First-principles data

With DFT (r2SCAN), we obtain for MnCuGe [Pnma] a cell volume V of 169.8 Å³ and a number of atoms in the cell of 12. With hybrid DFT (HSE06), we obtain for Pd3Rh [Pm-3m] a cell volume V (Z = 1) of 58.15 Å³. With HSE06+D3, we obtain for hcp Ho a cell volume V (2 atoms) of 60.46 Å³. Calculations on ilmenite-type ZnTiO3 [R-3] with r2SCAN+U+rVV10 yield a cell volume V (hexagonal axes) of 307.5 Å³, a number of formula units Z of 6 and a volume per atom of 10.25 Å³. Calculations on BaAl2S4 [I-4] with DFT (PBE) yield a cell volume V (Z = 2) of 376.7 Å³ and a volume per atom of 26.91 Å³. With DFT (r2SCAN), we obtain for BeZn2P2 [P42/nmc] a cell volume V (40 atoms) of 660.0 Å³. Calculations on LuTaO4 [P-4m2] with DFT (r2SCAN) yield a cell volume V (6 atoms) of 66.02 Å³ and a volume per atom of 11.00 Å³. Calculations on Pd2Ga [P-1] with DFT (r2SCAN) yield a cell volume V of 88.25 Å³, a number of formula units Z of 2 and a volume per atom of 14.71 Å³. With DFT-LDA, we obtain for wurtzite GaAs [P63mc] a cell volume V (Z = 2) of 89.29 Å³ and a volume per atom of 22.32 Å³. Calculations on MoCoSi [F-43m] with DFT (PBEsol) yield a cell volume V (Z = 4) of 165.5 Å³. With r2SCAN+rVV10, we obtain for Ca3CdSe4 [Pm-3m] a cell volume V of 200.3 Å³, a number of atoms in the cell of 8 and a volume per atom of 25.04 Å³. With DFT (r2SCAN), we obtain for TaMo2N4 [P-3m1] a cell volume V (7 atoms) of 78.33 Å³. With PET-MAD-S 1.6 (machine-learned potential), we obtain for V2ZrTaW4Si4 [Amm2] a cell volume V of 353.1 Å³ and a number of atoms in the cell of 24. Calculations on ordered In0.5Al0.5P [Pna21] with DFT (r2SCAN) yield a cell volume V (16 atoms) of 367.0 Å³. Calculations on BaZrTe3 [P63/mmc] with DFT (PBEsol) yield a cell volume V of 328.4 Å³ and a number of atoms in the cell of 10. With GFN1-xTB (tight binding), we obtain for RhIr7 [Fm-3m] a cell volume V (32 atoms) of 482.1 Å³ and a volume per atom of 15.06 Å³. Calculations on TaMoSi [Cmcm] with MACE-MPA-0 (machine-learned potential) yield a cell volume V (Z = 4) of 186.5 Å³ and a volume per atom of 15.54 Å³. Calculations on KY(TeO3)2 [Pnma] with vdW-DF3-opt2 yield a cell volume V of 682.8 Å³ and a number of formula units Z of 4. Calculations on MnSbF9 [P-3] with r2SCAN+rVV10 yield a cell volume V of 274.8 Å³ and a number of formula units Z of 2. Calculations on Au3In [P63/mmc] with DFT (r2SCAN) yield a cell volume V (8 atoms) of 147.9 Å³ and a volume per atom of 18.49 Å³. With DFT (PBE), we obtain for Ge5C [P-62m] a cell volume V (Z = 2) of 230.8 Å³. With DFT (PBEsol), we obtain for NiPbO3 [R3c] (remark: doubtful: the cells may be in different spin or electronic states, so their differences needn't come from the stated change) a cell volume V (hexagonal axes) of 327.1 Å³ and a number of atoms in the cell of 30. With vdW-DF-cx, we obtain for CoCO3 [R-3c] a cell volume V (hexagonal axes) of 273.9 Å³, a number of formula units Z of 6 and a volume per atom of 9.130 Å³. With vdW-DF3-opt2, we obtain for Au2TaSe [R-3m] a cell volume V (hexagonal axes) of 245.0 Å³ and a number of formula units Z of 3. Calculations on AuVF7 [P1] with r2SCAN+U yield a cell volume V (9 atoms) of 135.0 Å³. With SevenNet-0 (machine-learned potential), we obtain for WMoO6 [P21/m] a cell volume V of 232.6 Å³ and a number of formula units Z of 2. Calculations on LaI3 [P63/m] with r2SCAN+rVV10 yield a cell volume V (8 atoms) of 315.0 Å³. With DFT (PBE), we obtain for InAlAsP [P3m1] a cell volume V of 99.75 Å³ and a number of formula units Z of 1. Calculations on Sr2Pt3Cu [R-3m] with DFT (r2SCAN) yield a cell volume V (hexagonal axes) of 350.1 Å³ and a number of atoms in the cell of 18. With DFT (r2SCAN), we obtain for TiNiAg [I4mm] a cell volume V (Z = 2) of 86.94 Å³ and a volume per atom of 14.49 Å³. With PET-OMat-S (machine-learned potential), we obtain for KScSe2 [P-3m1] a cell volume V of 107.6 Å³ and a number of atoms in the cell of 4. With DFT (r2SCAN), we obtain for Cs2Na2IrO4 [C2/m] a cell volume V (36 atoms) of 658.8 Å³.